Calculated properties

Task: estimate the r2SCAN result for PdTiBa$_{2}$O$_{6}$ (Fm-3m).
Answer: volume of the unit cell (40 atoms) 514.1 Å³

Q: What does r2SCAN give for GaNbTi$_{2}$ (Cmcm)?
A: The volume of the unit cell is 261.9 Å³ and the number of formula units Z is 4.

Q: What does r2SCAN give for Ru$_{5}$B$_{2}$P (I4/mcm)?
A: The volume of the unit cell (Z = 4) is 361.9 Å³.

Q: What does r2SCAN give for AlAu$_{4}$Y$_{5}$ (P4/mmm)?
A: The volume of the unit cell (Z = 1) is 231.8 Å³ and the volume per atom is 23.18 Å³.

Q: What does PET-MAD-S 1.6 (machine-learned potential) give for Al$_{2}$Ru$_{3}$Ti (Cmmm)?
A: The volume of the unit cell is 163.9 Å³ and the number of atoms in the cell is 12.

Q: What does r2SCAN give for Pr2Ni2Au (Cmmm)?
A: The volume of the unit cell is 209.8 Å³ and the number of atoms in the cell is 10.

Q: What does LDA give for MoTeSe (Pmn2$_{1}$)?
A: The volume of the unit cell (Z = 2) is 123.5 Å³ and the volume per atom is 20.58 Å³.

Task: estimate the PET-MAD-S 1.6 (machine-learned potential) result for ScCuO2 (C2/m).
Answer: volume of the unit cell (8 atoms) 101.6 Å³ and volume per atom 12.70 Å³

Q: What does PET-MAD-S 1.6 (machine-learned potential) give for SnAgCa$_{2}$ (Amm2) (remark: doubtful: it relaxed to a cell whose proportions differ from the given one's by over 8%)?
A: The volume of the unit cell (8 atoms) is 227.9 Å³ and the volume per atom is 28.49 Å³.

Task: estimate the r2SCAN result for AgPt$_{4}$Tm (F-43m).
Answer: volume of the unit cell (24 atoms) 420.2 Å³

Task: estimate the WC result for MgBa$_{3}$N (Pm-3m).
Answer: volume of the unit cell 176.2 Å³, number of atoms in the cell 5 and volume per atom 35.23 Å³

Task: estimate the r2SCAN result for Os$_{7}$Ru$_{2}$Ti$_{6}$Ge$_{5}$ (R3m).
Answer: volume of the unit cell (hexagonal axes, Z = 3) 849.6 Å³

Task: estimate the PBE result for In2B (Pnnm).
Answer: volume of the unit cell 117.9 Å³ and number of formula units Z 2

Q: What does MACE-MPA-0 (machine-learned potential) give for ZnNiSc$_{2}$ (P4/mmm)?
A: The volume of the unit cell is 69.02 Å³ and the number of formula units Z is 1.

Task: estimate the PBE result for EuZn2P2 (P-3m1, trigonal).
Answer: volume of the unit cell (Z = 1) 99.25 Å³

Task: estimate the PBE+D3(BJ) result for SnZrS$_{2}$Se$_{2}$ (Pm).
Answer: volume of the unit cell (Z = 1) 142.4 Å³

Task: estimate the r²SCAN+rVV10 result for MgCdS2 (Pmc21).
Answer: volume of the unit cell 189.8 Å³, number of formula units Z 2 and volume per atom 23.73 Å³

Q: What does vdW-DF-cx give for L12 AuCu3 (Pm-3m)?
A: The volume of the unit cell is 52.19 Å³ and the number of formula units Z is 1.

Task: estimate the r²SCAN+rVV10 result for Ge3SiC2 (P3m1).
Answer: volume of the unit cell 91.97 Å³ and number of formula units Z 1

Q: What does r2SCAN give for CoMnGaCrN4 (P4/nmm)?
A: The volume of the unit cell (16 atoms) is 141.0 Å³.

Q: What does M06-SX give for ZrTaMo2 (Fm-3m)?
A: The volume of the unit cell is 282.9 Å³, the number of atoms in the cell is 16 and the volume per atom is 17.68 Å³.

Q: What does OFR2 give for L10 PdPt (P4/mmm)?
A: The volume of the unit cell is 29.65 Å³ and the number of formula units Z is 1.

Q: What does r2SCAN give for ZnB2Se4 (I-4, tetragonal)?
A: The volume of the unit cell (14 atoms) is 261.9 Å³.

Task: estimate the r2SCAN result for Cd$_{3}$LiCsTe$_{4}$ (Cm).
Answer: volume of the unit cell 625.0 Å³ and number of atoms in the cell 18